Simulation summary

crystal  space group  system  method  remark  result  lab value
TiMo2CoP4  P-3m1  -  r²SCAN  -  titanium electric field gradient (V_zz) -1.21 ×10²¹ V/m²; asymmetry parameter η of the Ti EFG tensor 0.00; magnitude of the Ti quadrupole coupling constant 7.24 MHz; highest nuclear quadrupole resonance frequency of titanium 1.55 MHz; molybdenum electric field gradient (V_zz) -5.07 ×10²¹ V/m²; asymmetry parameter η of the Mo EFG tensor 0.00  -
IrYAs  P-62m  -  r²SCAN  -  per-atom electron population of the occupied Y(4d) states 2.3; mean energy of the filled yttrium 4d states measured from the Fermi level -3.27 eV; per-atom electron population of the occupied Ir(5d) states 8.0; mean energy of the filled iridium 5d states measured from the Fermi level -3.03 eV; per-atom electron population of the occupied As(4s) states 1.5; mean energy of the filled arsenic 4s states measured from the Fermi level -12.37 eV  -
Be3Pt on amorphous ZrO2  -  -  r2SCAN with HSE06 band edges  a learned potential made the glass; doubtful  Schottky barrier to the valence band 4.099 eV  -
cesium cyanide  Pmmn  -  r²SCAN  -  formation enthalpy -0.41 eV atom⁻¹  CsCN (Pm-3m): formation enthalpy -121 kJ/mol (298.15 K)
Sn₂Pt₅Pd  Pbam  -  r²SCAN  -  DOS at E_F with SOC 0.31 per eV per atom  -
scandium(III) selenide  Pnma  +4.5% (001) biaxial strain, out-of-plane dimension fixed  HSE  -  lowest Γ-point phonon frequency excluding acoustic modes (imaginary reported as negative) 20.42 cm⁻¹  -
ZrSc₂SrO₆  P-3m1  -  GGA-PBEsol  -  bulk modulus B 150 GPa  -
Mg₃Ca₄(10-10) slab  R-3  8.6 Å slab  r²SCAN  -  workfunction 3.04 eV  -
Zr₃C(11-20) slab  R-3m  8.1 Å slab  r²SCAN  -  mean nearest-neighbor separation 2.412 angstrom; extent of the slab's atomic coordinates along the surface normal 6.434 angstrom; minimum distance between any two atoms 2.145 angstrom  -
YNi2AsN  Cmcm  -  r²SCAN  -  magnitude of the N quadrupole coupling constant 2.02 MHz; highest nuclear quadrupole resonance frequency of nitrogen 1.76 MHz  -
C₁₂H₁₄Br₂I₄N₂Pb  P2₁/c  -  r2SCAN shifted to the HSE06 gap + SOC  -  computed offset of the absorption onset above the band gap 0.00 eV; photon energy hν at the 10 per micron onset of direct absorption 2.91 eV; α_dir(589 nm) 0.00 per μm; photovoltaic efficiency limit of a 0.5 μm film from direct optical transitions 18.7 %  -
In₂BaTe₂S₂  F222  -  G0W0@r2SCAN (with r2SCAN's spin-orbit coupling added)  -  computed smallest direct gap from G0W0 with spin-orbit coupling 2.95 eV; smallest vertical gap minus band gap by single-shot GW including spin-orbit effects 0.13 eV  -
Zr₃Mg₅  Cmmm  -  r²SCAN  -  mean Bader effective charge Q_B of Mg 1.04 e; mean Bader effective charge Q_B of Zr -1.73 e  -
Sr6SnO8  Fm-3m  electrons  r2SCAN + SOC  -  maximum PF/τ at 300 K 2.6 ×10¹⁰ W/(m K² s); maximum PF/τ at 600 K 7.3 ×10¹⁰ W/(m K² s); maximum PF/τ at 900 K 13 ×10¹⁰ W/(m K² s)  -
Ga₅InP₃As₃  P3m1  -  GGA-PBEsol  -  C33 161.6 GPa; C44 33.90 GPa; isotropic Poisson ratio (VRH) 0.257; estimated Vickers hardness (empirical correlation) 6.332 GPa; v_L (polycrystal) 5.129 km s⁻¹; v_t (polycrystal) 2.934 km s⁻¹  -
RbCu₂(CN)₃·H₂O  P2₁/c  -  r2SCAN+rVV10  -  mean Rb Bader volume 27.4 Å3; mean Cu Bader volume 14.3 Å3; mean C Bader volume 12.5 Å3; mean O Bader volume 20.0 Å3; mean N Bader volume 18.3 Å3; mean H Bader volume 2.3 Å3  -